Simulation summary

| formula | symmetry | method | remark | result |
|---|---|---|---|---|
| Hf2TiSe3Te3 | P3m1 | HSE06+D3(BJ) | - | volume of the conventional unit cell (9 atoms) 223.2 Å³ |
| Au2Cu | P-62m | DFT-PBEsol | - | unit cell volume 137.1 Å³; number of formula units Z 3 |
| Sc4AsSe4 | I4/m | vdW-DF-cx | - | cell volume V 397.3 Å³; number of atoms in the cell 18 |
| InB3P3Sb | P3m1 | DFT-r2SCAN | - | cell volume 130.3 Å³; number of atoms in the cell 8; volume per atom 16.29 Å³ |
| hcp elemental silver | P6_3/mmc | DFT-r2SCAN | - | unit cell volume 34.65 Å³; number of atoms in the cell 2 |
| GeS (germanium(II) sulfide) | R3m | r2SCAN+rVV10 | - | unit cell volume (hexagonal axes) 123.3 Å³; number of formula units Z 3 |
| In2AlTe4 | I-42m | DFT-r2SCAN | doubtful: it relaxed to a cell whose proportions differ from the given one's by over 8% | conventional cell volume (Z = 2) 509.9 Å³ |
| Cs2PtF6 | P-3m1 | DFT-r2SCAN | - | unit cell volume (Z = 1) 168.5 Å³; volume per atom 18.72 Å³ |
| NbCu3Al | Cmcm | DFT-r2SCAN | - | cell volume (Z = 4) 268.9 Å³; volume per atom 13.44 Å³ |
| cubic aluminium antimonide | - | DFT-PBE | - | volume of the unit cell (8 atoms) 243.3 Å³ |
| Ru5Pt2Si2Ge2 | P3m1 | DFT-r2SCAN | - | unit-cell volume (Z = 1) 163.4 Å³ |
| Cu2CdSnO4 | P4mm | DFT-PBE | - | conventional cell volume (Z = 1) 124.4 Å³; volume per atom 15.55 Å³ |
| SnCd4Se5 | I-4 | DFT (LDA) | - | cell volume V (Z = 2) 588.6 Å³ |
| KAl6 | Pm-3m | DFT-r2SCAN | - | unit cell volume 242.4 Å³; number of atoms in the cell 7; volume per atom 34.63 Å³ |
| MnP-type PtGe | Pnma | DFT-r2SCAN | - | volume of the conventional unit cell 131.4 Å³; number of formula units Z 4 |
| MnP-type platinum monosilicide | - | DFT-PBE | - | volume of the unit cell (8 atoms) 123.0 Å³; volume per atom 15.37 Å³ |
| YOI (yttrium oxide iodide) | R-3m | r2SCAN+D3(BJ) | - | unit cell volume (hexagonal axes) 422.8 Å³; number of atoms in the cell 18 |
| RbBaHgBi | F-43m | optB88-vdW | - | unit-cell volume (Z = 4) 642.0 Å³ |
| Pb2PtI6 | P2_1/c | DFT-r2SCAN | - | unit cell volume 680.0 Å³; number of formula units Z 2 |
| Y4MgAg | P4/mmm | DFT-r2SCAN | - | conventional cell volume (Z = 1) 171.2 Å³ |
| Ba2SiSe2S2 | P2_1/m | MACE-MPA-0 (machine-learned potential) | - | volume of the unit cell (Z = 2) 415.9 Å³; volume per atom 29.71 Å³ |
| AuPdSn4 | I-4m2 | SevenNet-l3i5 (machine-learned potential) | - | conventional cell volume (12 atoms) 289.7 Å³ |
| RbCu4S3 | P4/mmm | DFT-PBE | - | volume of the conventional unit cell 147.2 Å³; number of formula units Z 1; volume per atom 18.39 Å³ |
| Li2CuTaS4 | Pmn21 | DFT-r2SCAN | - | cell volume (16 atoms) 329.8 Å³ |
| Mo2Rh3Co3 | Amm2 | PET-OMat-S (machine-learned potential) | - | conventional cell volume (Z = 2) 208.7 Å³; volume per atom 13.04 Å³ |
| YZrIr2Al | F222 | DFT-r2SCAN | - | conventional cell volume 397.6 Å³; number of formula units Z 4 |
| C34H24O2 | C2/c | r2SCAN+D4 | - | unit cell volume (240 atoms) 2283 Å³ |
| MgPd2Ag | C2/m | r2SCAN+D3(BJ) | - | unit cell volume 123.8 Å³; number of formula units Z 2; volume per atom 15.47 Å³ |
| Ni2Ge3O8 | C2/m | DFT-HSE06 | - | volume of the unit cell (Z = 2) 265.5 Å³; volume per atom 10.21 Å³ |
| Sn2PI | R-3m | DFT-r2SCAN | - | unit cell volume (hexagonal axes) 354.0 Å³; number of formula units Z 3 |
| MnNiBi2 | P-3m1 | SevenNet-l3i5 (machine-learned potential) | - | conventional cell volume 86.49 Å³; number of formula units Z 1 |
| AlTi3N5 | I-4m2 | DFT-r2SCAN | - | unit cell volume (Z = 2) 187.7 Å³; volume per atom 10.43 Å³ |